Simulation summary

## Na6(PF6)F6 (P-1)
HSE06 results
maximum absolute local magnetic moment on F (atomic-sphere integration): 0.47 Bohr magnetons

## Co2Fe3V(PO4)6 (P1)
HSE06 results
maximum absolute local magnetic moment on Fe (atomic-sphere integration): 4.05 Bohr magnetons
maximum absolute local magnetic moment on Co (atomic-sphere integration): 2.70 Bohr magnetons

## Sr2Cu(OH)6 (P21/c)
HSE06 results
maximum absolute local magnetic moment on Cu (atomic-sphere integration): 0.75 Bohr magnetons

## CsCuBrF2 (Cmcm)
HSE06 results
maximum absolute local magnetic moment on Cu (atomic-sphere integration): 0.72 Bohr magnetons

## UMoO5 (Pcca)
HSE06 results
maximum absolute local magnetic moment on U (atomic-sphere integration): 0.88 Bohr magnetons
maximum absolute local magnetic moment on Mo (atomic-sphere integration): 0.38 Bohr magnetons

## Cu3ZnV4O14 (P1)
HSE06 results
maximum absolute local magnetic moment on Cu (atomic-sphere integration): 0.76 Bohr magnetons

## FeZrF6 (Immm)
HSE06 results
maximum absolute local magnetic moment on Fe (atomic-sphere integration): 3.51 Bohr magnetons

## C8H9CuN5O3S (P-1)
HSE06 results
maximum absolute local magnetic moment on Cu (atomic-sphere integration): 0.65 Bohr magnetons

## K3Ag2CoF9 (P-1)
HSE06 results
maximum absolute local magnetic moment on Co (atomic-sphere integration): 3.17 Bohr magnetons
maximum absolute local magnetic moment on Ag (atomic-sphere integration): 0.30 Bohr magnetons
maximum absolute local magnetic moment on F (atomic-sphere integration): 0.18 Bohr magnetons

## Li3NiCo2O6 (C2/m)
HSE06 results
maximum absolute local magnetic moment on Ni (atomic-sphere integration): 0.87 Bohr magnetons

## Na2Mn(AsO4)(CO3) (P21/m)
HSE06 results
maximum absolute local magnetic moment on Mn (atomic-sphere integration): 3.39 Bohr magnetons

## Ag2TiF7 (C2/c)
HSE06 results
maximum absolute local magnetic moment on Ag (atomic-sphere integration): 0.32 Bohr magnetons
maximum absolute local magnetic moment on F (atomic-sphere integration): 0.17 Bohr magnetons